With r2SCAN+rVV10, we obtain for Rb₃Tl₂Cl₃F₂ in #139 a mh (∥ ab) of 3.3 m_0 and a c-axis hole mass mh,c of 6.3 m_0.

With r2SCAN+U+rVV10, we obtain for K₂Cu₂MnBr₆ in #12 an effective hole mass parallel to b of 1.1 m_0, a valence-band hole effective mass at an angle of 7° to a of 3.7 m_0 and a hole eff. mass (7° from ab-plane normal) of 34 m_0.

Calculations on Na₂PdPtO₄ in #10 with r²SCAN yield an effective hole mass parallel to b of 2.5 m_0, a mh* at 10° from [101] of 3.2 m_0 and a mh* at 8° from [101̄] of 8.9 m_0.

With r²SCAN, we obtain for AgInW₂O₈ in #13 a hole eff. mass (24° from ab-plane normal) of 5.9 m_0, a valence-band hole effective mass at an angle of 24° to a of 11 m_0 and an effective hole mass parallel to b of 15 m_0.

With r2SCAN+rVV10, we obtain for C₂₈H₂₈O₂P₂ in #2 an effective mass of holes at 25° to the bc-plane normal of 4.4 m_0, a mh* at 14° from [11̄0] of 7.9 m_0 and a mh* (16° from c) of 29 m_0.

Calculations on CuPdCl₄ in #2 with r2SCAN+rVV10 yield an effective mass of holes at 15° to the bc-plane normal of 1.4 m_0, a mh* (11° from c) of 4.5 m_0 and a hole effective mass mh* at 9° from the b* axis of 6.7 m_0.

With r2SCAN+U, we obtain for Na₂Ni(SeO₃)₂ in #147 a mh (∥ ab) of 6.4 m_0 and a c-axis hole mass mh,c of 2.4 m_0.

Calculations on AgMg2PuO6 in R3 with r²SCAN yield a mh (∥ ab) of 9.6 m_0 and a c-axis hole mass mh,c of 7.3 m_0.

With r²SCAN, we obtain for LiNpNSe in #166 a mh (∥ ab) of 1.1 m_0.

With r2SCAN+U, we obtain for RbFeCr2O8 in Pnma an effective hole mass parallel to b of 4.0 m_0, a hole eff. mass (a direction) of 13 m_0 and a c-axis hole mass mh,c of 42 m_0.

With r2SCAN+rVV10, we obtain for C₇H₁₃BCl₃NTi in #4 a valence-band hole effective mass at an angle of 8° to a of 4.1 m_0, a hole eff. mass (8° from ab-plane normal) of 19 m_0 and an effective hole mass parallel to b of 43 m_0.

With r2SCAN+rVV10, we obtain for YGaS₃ in #40 an effective hole mass parallel to b of 0.66 m_0, a hole eff. mass (a direction) of 2.2 m_0 and a c-axis hole mass mh,c of 4.2 m_0.

Calculations on CsScUSe₅ in #63 with r2SCAN+rVV10 yield a c-axis hole mass mh,c of 12 m_0 and a hole eff. mass (a direction) of 40 m_0.

With r2SCAN+rVV10, we obtain for C₁₄H₁₄ClN₃O in #2 a m*h (∥ [110]) of 2.0 m_0 and a mh* at 2° from [11̄0] of 2.9 m_0.

With r2SCAN+U, we obtain for GaCrMoO₆ in #102 a mh (∥ ab) of 4.2 m_0 and a c-axis hole mass mh,c of 17 m_0.

With r²SCAN, we obtain for BaNb₂F₁₂ in #1 a mh* at 4° from [11̄0] of 12 m_0 and a mh* at 4° from [110] of 30 m_0.

With r2SCAN+rVV10, we obtain for Na₃I₂Br in #71 a hole eff. mass (a direction) of 0.50 m_0 and an effective hole mass parallel to b of 2.8 m_0.

Calculations on YScBr₃ in #12 with r2SCAN+rVV10 yield an effective hole mass parallel to b of 5.6 m_0, an effective mass of holes at 4° to the bc-plane normal of 17 m_0 and a mh* (4° from c) of 27 m_0.

With r2SCAN+U, we obtain for VOF in #62 a c-axis hole mass mh,c of 2.0 m_0, an effective hole mass parallel to b of 6.7 m_0 and a hole eff. mass (a direction) of 8.2 m_0.

Calculations on Rb₂CuAsO₄ in #11 with r²SCAN yield an effective hole mass parallel to b of 0.59 m_0.

With r²SCAN, we obtain for Cs₃GaO₃ in #12 a mh* at 11° from [101] of 10 m_0, a mh* at 8° from [101̄] of 14 m_0 and an effective hole mass parallel to b of 17 m_0.

Calculations on Ba3As2O in Pbam with r2SCAN+rVV10 yield an effective hole mass parallel to b of 0.36 m_0, a hole eff. mass (a direction) of 0.44 m_0 and a c-axis hole mass mh,c of 2.2 m_0.

With r²SCAN, we obtain for Y₃Mg₂TiS₈ in #166 a mh (∥ ab) of 5.6 m_0 and a c-axis hole mass mh,c of 7.2 m_0.

Calculations on RbGe in I41/acd with r²SCAN yield a mh (∥ ab) of 1.1 m_0 and a c-axis hole mass mh,c of 1.1 m_0.

With r2SCAN+rVV10, we obtain for PaO2I in Cmcm a hole eff. mass (a direction) of 0.50 m_0, a c-axis hole mass mh,c of 9.8 m_0 and an effective hole mass parallel to b of 23 m_0.

Calculations on Na₂AgScF₆ in #146 with r²SCAN yield a mh (∥ ab) of 35 m_0 and a c-axis hole mass mh,c of 25 m_0.

Calculations on Ag₂SO₃ in #14 with r²SCAN yield a mh* (11° from c) of 1.2 m_0, an effective hole mass parallel to b of 2.1 m_0 and an effective mass of holes at 11° to the bc-plane normal of 3.4 m_0.

Calculations on MnGaAlSe₄ in #82 with r2SCAN+rVV10 yield a mh (∥ ab) of 2.1 m_0 and a c-axis hole mass mh,c of 1.6 m_0.

Calculations on SrTiO₃ in #194 with r²SCAN yield a mh (∥ ab) of 1.3 m_0 and a c-axis hole mass mh,c of 3.9 m_0.

Calculations on NaTlMnCl4 in P21/m with r2SCAN+U+rVV10 yield an effective hole mass parallel to b of 1.4 m_0, a mh* (5° from c) of 3.1 m_0 and an effective mass of holes at 5° to the bc-plane normal of 7.1 m_0.

Calculations on Rb₃BP₂ in #15 with r2SCAN+rVV10 yield a valence-band hole effective mass at an angle of 10° to a of 2.1 m_0, a hole eff. mass (10° from ab-plane normal) of 2.5 m_0 and an effective hole mass parallel to b of 4.0 m_0.

Calculations on BiPtScO₆ in #102 with r²SCAN yield a mh (∥ ab) of 2.1 m_0.